DFT results

According to r2SCAN+rVV10, Ima2 Ba2In2O5(100) on I4/mmm BaO2(001) has a work of interfacial separation of 0.803 J/m^2, a shortest interatomic distance across the interface of 2.14 Å and an interfacial dipole energy of 0.186 eV.

At the r2SCAN+D3(BJ) level, In3Ga3S3Te2Se (space group #157) shows a calculated density of 4.963 g/cc, a mean nearest-neighbour (NN) spacing of 2.544 Å, a unit-cell parameter a of 6.765 Å, a c-axis lattice parameter of 8.308 Å, an average bond length from Se to its 3 closest atoms of 2.590 Å and an average bond length from Te to its 3 closest atoms of 2.769 Å.

At the r2SCAN level, the erbium iron germanide ErFe6Ge6 (space group #191) shows a shear modulus of 84 GPa and an elastic modulus (E) of 207 GPa.

According to r2SCAN+rVV10, the barium yttrium telluride Ba2YTe3 (space group #12) (remark: metallic, and in good metals electrons carry most of the heat) has a bulk/shear modulus ratio of 1.78, a longitudinal acoustic velocity of 3.65 km/s, a shear-wave speed c_s of 2.07 km/s, a mean acoustic wave velocity of 2.30 km/s, a Debye temp. of 205 K and a κ_min of 0.39 W/mK.